DFT results

r2SCAN+SOC predicts that electrons in Al(TeO3)F in P21/c has a Seebeck coefficient at 600 K (doping 1e+18 per cm³) of -745 μV/K, a Seebeck coefficient at 600 K (doping 1e+19 per cm³) of -547 μV/K, a Seebeck coefficient at 600 K (doping 1e+20 per cm³) of -350 μV/K and a Seebeck coefficient at 600 K (doping 1e+21 per cm³) of -159 μV/K.
r2SCAN+SOC predicts that holes in InSiS3 in #12 has a Seebeck coefficient at 600 K (doping 1e+18 per cm³) of 746 μV/K, a Seebeck coefficient at 600 K (doping 1e+19 per cm³) of 548 μV/K, a Seebeck coefficient at 600 K (doping 1e+20 per cm³) of 349 μV/K and a Seebeck coefficient at 600 K (doping 1e+21 per cm³) of 154 μV/K.
HSE06+SOC predicts that electrons in Ba3Sr4O7 in Immm has a Seebeck coefficient at 600 K (doping 1e+18 per cm³) of -597 μV/K, a Seebeck coefficient at 600 K (doping 1e+19 per cm³) of -399 μV/K, a Seebeck coefficient at 600 K (doping 1e+20 per cm³) of -207 μV/K and a Seebeck coefficient at 600 K (doping 1e+21 per cm³) of -67 μV/K.
HSE06+SOC predicts that holes in Ba2Sc2(B2O5)(BO3)2 in C2/c has a Seebeck coefficient at 600 K (doping 1e+18 per cm³) of 734 μV/K, a Seebeck coefficient at 600 K (doping 1e+19 per cm³) of 535 μV/K, a Seebeck coefficient at 600 K (doping 1e+20 per cm³) of 337 μV/K and a Seebeck coefficient at 600 K (doping 1e+21 per cm³) of 138 μV/K.